Compound	Symmetry	System	Functional	Remark	Result
orthorhombic Sr3BiAs	Pmmn, #59	electrons as charge carriers	HSE06 with spin–orbit coupling	-	maximum power factor per unit relaxation time (PF/τ) for Seebeck magnitudes ≥ 100 μV/K at room temperature 4.7 ×10¹⁰ W/(m K² s)
orthorhombic SrPtO3	Cmcm, #63	electrons as charge carriers	HSE06 with spin–orbit coupling	-	maximum power factor per unit relaxation time (PF/τ) at room temperature 34 ×10¹⁰ W/(m K² s); maximum power factor per unit relaxation time (PF/τ) at 600 K 68 ×10¹⁰ W/(m K² s); maximum power factor per unit relaxation time (PF/τ) at 900 K 84 ×10¹⁰ W/(m K² s)
tetragonal ordered Sn0.25Ge0.5Si0.25	I-42d, #122	p-type carriers	r2SCAN with spin–orbit coupling	The undoped crystal's own electrons and holes change the coefficient by 10 μV/K or more up to 10¹⁸ per cm³ at 600 K and up to 10¹⁹ at 900 K, and the second set's often at heavier doping and lower temperature too. Those values, of which some even have their sign reversed, hang on the gap, and on giving electrons and holes the same relaxation time. r2SCAN usually makes a gap too narrow. HSE06 gives these bands a gap of 0.92 eV	maximum power factor per unit relaxation time (PF/τ) at room temperature 7.3 ×10¹⁰ W/(m K² s); maximum power factor per unit relaxation time (PF/τ) at 600 K 27 ×10¹⁰ W/(m K² s); maximum power factor per unit relaxation time (PF/τ) at 900 K 55 ×10¹⁰ W/(m K² s)
Ba2HfO4	I4/mmm	holes	HSE06 with spin–orbit coupling	-	maximum power factor per unit relaxation time (PF/τ) at room temperature 21 ×10¹⁰ W/(m K² s); maximum power factor per unit relaxation time (PF/τ) at 600 K 42 ×10¹⁰ W/(m K² s); maximum power factor per unit relaxation time (PF/τ) at 900 K 50 ×10¹⁰ W/(m K² s)